Calculations on C18H12N2O4 (C2/c) with r2SCAN+rVV10 yield an electric field gradient (EFG) V_zz at nitrogen nuclei of -2.48 ×10²¹ V/m², a η_Q(N) of 0.11, an absolute value of eQV_zz/h at the nitrogen nucleus of 1.22 MHz and a highest nuclear quadrupole resonance frequency of nitrogen of 0.950 MHz.

Calculations on Sr2Ag4InAl3 (P-4m2) with r2SCAN yield a ρλ along the worst axis of 26.4 ×10⁻¹⁶ Ω m².

Calculations on rubidium hexafluorobromate(V) (R-3m) with HSE06 yield a V/N of 17.4 Å³ per atom.

Calculations on Sc3GaO (Pm-3m) (on the lattice of Sc3AlO) with LAK yield an electronic density of states near the Fermi level (within about 0.2 eV) of 0.663 states/eV per atom.

With LDA, we obtain for the (11-20) surface of Nb2CuCS2 (P3m1) (10.0 Å film) a work function of 4.59 eV.

Calculations on BiCrS2 (R-3m) with r2SCAN yield a logarithmic volume derivative of the magnetic moment of 0.43 and a K of 75.7 GPa.

Calculations on holes in WO2Cl2 (Pmc21) with r2SCAN with spin–orbit coupling yield a maximum power factor divided by relaxation time at 300 K of 26 ×10¹⁰ W/(m K² s), a maximum power factor divided by relaxation time at 600 K of 37 ×10¹⁰ W/(m K² s) and a maximum power factor divided by relaxation time at 900 K of 38 ×10¹⁰ W/(m K² s).

With r2SCAN, we obtain for Ru5Cu (P-6m2) an ab-plane electron-phonon resistivity at 300 K of 10.23 μΩ·cm, an e-ph resistivity at 300 K (I ∥ c) of 21.67 μΩ·cm, an electron-phonon mass enhancement parameter λ of 0.484 and a mean free path of electrons at 300 K of 5.587 nm.

With r2SCAN, we obtain for Y2NiAu3Ga4 (P-4m2) a shear modulus of 31.2 GPa, an elastic modulus of 85.7 GPa, a negative ratio of transverse to axial strain of 0.37, a calculated density of 9.81 g cm⁻³, a K of 112 GPa and a universal anisotropy of 0.33.

Calculations on delafossite InCuO2 (R-3m) with revM11 yield a theoretical bandgap energy of 7.78 eV.

With SCAN+rVV10, we obtain for neutral antisite Al on the Si sublattice (Al_Si) in CoAl6Si2 (P31m) (27-atom cell, from the pure elements) a formation energy of 0.34 eV.

Calculations on TlIn2NpBr6 (R3) with r2SCAN+rVV10 yield a net magnetization of 0.40 μ_B/atom.

Calculations on Cu2AsO5 (Cmcm) with r2SCAN yield an energy above the hull (EAH) of 113 meV per atom, an atomisation energy per atom of 3.97 eV atom⁻¹ and a calculated density of 5.47 g cm⁻³.

Calculations on Fe13Si3 (Pm-3m) with PBEsol yield a mean spin polarisation of the phonon-limited current of 21 %, a phonon-limited current spin polarization P, maximized over direction of 21 %, a magnitude of the mean phonon-limited current spin polarization of 21 % and an electrical resistivity due to phonon scattering at 300 K along the least resistive direction of 30.82 μΩ·cm.

With r2SCAN, we obtain for Ti2TaNb2B6 (Cmmm) a density of states at the Fermi level with spin-orbit coupling of 0.19 per eV per atom and a cohesive energy E_c including the spin-orbit interaction of 6.98 eV atom⁻¹.

Calculations on RhPtP (Pcca) with r2SCAN yield a g(E_F) of 0.39 per eV per atom.